Simulation summary

GeSi7O16 [P3121] was studied in DFT (r2SCAN), where its centroid of the Ge-projected phonon DOS equals 311 cm⁻¹, its centroid of the Si-projected phonon DOS equals 605 cm⁻¹ and its centroid of the O-projected phonon DOS equals 540 cm⁻¹. Within DFT (r2SCAN), HfFeC [#189] is found to have a net magnetic moment μ of 0.1 Bohr magnetons per atom. Within r2SCAN+rVV10, C₁₇H₁₉ClN₂S [#7] is found to have a cell volume per atom of 10 Å³ per atom. Within r2SCAN and r2SCAN+rVV10, Te2Se [R3m] is found to have a frequency of the highest polar LO mode of 205 cm⁻¹. Ni2FeS3 [P63/mcm] was studied in DFT (r2SCAN), where its net magnetic moment μ equals 0.0 Bohr magnetons per atom. The point defect Sc_V in ScVO₄ [#63] was studied in hybrid DFT (HSE06), where its transition level ε(3+/4+) measured from the VBM equals 0.25 eV and its transition level ε(3+/4+) measured down from the CBM equals 4.38 eV. Within DFT (r2SCAN), PtZnIn [#189] is found to have an electronic DOS at the Fermi energy of 0.27 per eV per atom. Within DFT (r2SCAN), Hf5FeZn4 [P4/mmm] is found to have an occupation n_5d per Hf atom of 3.5, an E_F-referenced center of mass of the occupied Hf 5d partial DOS of -2.10 eV, an occupation n_3d per Fe atom of 6.9, an E_F-referenced center of mass of the occupied Fe 3d partial DOS of -1.84 eV, an occupation n_3d per Zn atom of 9.9 and an E_F-referenced center of mass of the occupied Zn 3d partial DOS of -7.45 eV. The (001) surface of Mn3V3O8 [P-1] was studied in learned potential, on a structure that it relaxed and DFT didn't, where its E_ads(O) from an ML potential on its own relaxed geometry without DFT relaxation equals 0.11 eV, its CO adsorption energy from a machine learning potential (structure relaxed with that potential, not DFT) equals -0.77 eV and its MLIP adsorption energy of O relative to that of CO (MLIP-relaxed structure, no DFT relaxation) equals 0.88 eV. C₃₄H₂₈CaN₂O₈P₂ [#5] was studied in r2SCAN+rVV10, where its energy above hull (E_hull) equals 202 meV/atom, its cohesive energy (E_coh) equals 5.28 eV/atom and its D_calc equals 1.52 g/cm^3. Pt₆InGe [#123] was studied in DFT (r2SCAN) (remark: metallic, and in good metals electrons carry most of the heat), where its B/G equals 3.57, its longitudinal speed of sound equals 4.15 km s⁻¹, its transverse acoustic velocity equals 1.87 km s⁻¹, its average sound velocity equals 2.11 km s⁻¹, its θ_D equals 251 K and its κ_ph,min equals 0.70 W m⁻¹ K⁻¹. GeSeCl₂ [#52] was studied in r2SCAN+rVV10, where its occupation n_4s per Ge atom equals 1.2, its normalized first moment of the occupied Ge 4s projected density of states about the VBM equals -9.83 eV, its occupation n_4p per Ge atom equals 2.1, its occupation n_4p per Se atom equals 4.3, its normalized first moment of the occupied Se 4p projected density of states about the VBM equals -1.81 eV and its occupation n_3p per Cl atom equals 5.3. Electrons in Pr2O2Se [P-3m1] was studied in hybrid DFT (HSE06), where its Seebeck coefficient at 900 K and a carrier concentration of 1e+18 cm⁻³ equals -635 μV/K, its Seebeck coefficient at 900 K and a carrier concentration of 1e+19 cm⁻³ equals -438 μV/K, its Seebeck coefficient at 900 K and a carrier concentration of 1e+20 cm⁻³ equals -245 μV/K and its Seebeck coefficient at 900 K and a carrier concentration of 1e+21 cm⁻³ equals -95 μV/K. alpha-MoO₃ was studied in r2SCAN+rVV10, where its rate of change of the band gap with pressure equals -15.5 meV/GPa, its calculated volumetric deformation potential of the energy gap equals 0.64 eV, its calculated volume deformation potential of the minimum direct band gap equals 1.39 eV and its B equals 41.4 GPa. Within r2SCAN+SOC, electrons in TeO2 [P-1] is found to have a Seebeck coefficient at 600 K and a carrier concentration of 1e+18 cm⁻³ of -670 μV/K, a Seebeck coefficient at 600 K and a carrier concentration of 1e+19 cm⁻³ of -473 μV/K, a Seebeck coefficient at 600 K and a carrier concentration of 1e+20 cm⁻³ of -282 μV/K and a Seebeck coefficient at 600 K and a carrier concentration of 1e+21 cm⁻³ of -120 μV/K. Si on Al's site in TlAlGeS3 [P21/m] (in the growth that favours it most) was studied in r2SCAN with HSE06 band edges, where its defect formation energy at mid-gap equals 1.37 eV.